Calculations on the neutral V_Ta defect (site 1 of 2) in ordered TaWS₁.₅Se₂.₅ in Pm, #6 (supercell size: 24 atoms) with HSE06+D3(BJ) yield a D(E) averaged from about 0.4 eV below to about 0.4 eV above E_F of 0.203 states/eV per atom.
With r2SCAN+rVV10, we obtain for Sr₂In₂SnS₇ (001) in P2₁/m, #11 (remark: perhaps lowered by a distortion) an E_surf of 0.73 J/m².
Calculations on ordered Cd₀.₈Zn₀.₂S in R3m, #160 with DFT (r2SCAN) yield a d_NN(Zn–S) of 2.33 Å and a d_NN(Cd–S) of 2.52 Å.
With r2SCAN+U, we obtain for Sr₃LaCo₂O₈ in Cm, #8 a lanthanum electric field gradient (V_zz) of -11.7 ×10²¹ V/m², a quadrupole asymmetry parameter for lanthanum of 0.14, a modulus of the lanthanum nuclear quadrupole coupling e²Qq/h of 58.4 MHz and a highest-frequency La NQR line of 12.5 MHz.
Calculations on Na₃MgCo₂O₆ in C2, #5 with r2SCAN+U yield an energy separation to the next valence band of the same spin of 0.03 eV.
Calculations on Lu₃ScS₈ in P1, #1 with DFT-PBEsol yield a lowest optical-branch frequency at the BZ center (negative for an imaginary mode) of 61.12 1/cm, a mean electronic dielectric constant ε_∞ of 8.084 and a directionally averaged long-wavelength refractive index of 2.843.
With hybrid DFT (HSE06), we obtain for Fe2PtNiN in P4/mmm (at 10 GPa) (remark: doubtful: the cells may be in different spin or electronic states, so their differences needn't come from the stated change) a net magnetic moment μ of 1.31 μB per atom.
With DFT-PBEsol, we obtain for RbLuO₂ in P6₃/mmc, #194 a computed smallest direct gap of 3.444 eV.
With r2SCAN+rVV10 with HSE06 band edges, we obtain for the Hᵢ defect in KCu₂NbSe₄ in Ama2, #40 a 0–0 transition energy for electron capture starting from charge state 0 of 1.20 eV, a relaxation energy E_rel (electron capture, initial charge 0) of 0.49 eV, a mean energy of the phonons coupled to electron capture by a center of charge 0 of 68 meV, a classical nonradiative multiphonon (NMP) barrier for electron capture in charge state 0 of 0.25 eV, a PL peak position for radiative electron capture by the 0 charge state of 0.71 eV and an emission bandwidth at 300 K for electron capture by a center of charge 0 of 0.46 eV.
Calculations on Yb₂Be₂NiSi₂O₁₀ in P2₁/c, #14 with r2SCAN+U shifted to the HSE06 gap yield a zero-frequency electronic refractive index of 1.78, an electronic part of the relative permittivity (ε_el) of 3.18, an index of refraction at 589 nm of 1.81, a long-wavelength birefringence of 0.060, a Δn(589 nm) of 0.077 and an Abbe number V_d of 29.
Calculations on Cu₂SiSe₄ in I-42m, #121 with DFT (r2SCAN) yield a D(E) averaged from about 0.4 eV below to about 0.4 eV above E_F of 0.687 states/eV per atom.
Calculations on Co₄ZnSi₃ (11-20) in R3, #146 (Si-terminated, with CoZn beneath) with DFT (r2SCAN) yield an electron work function of 4.91 eV.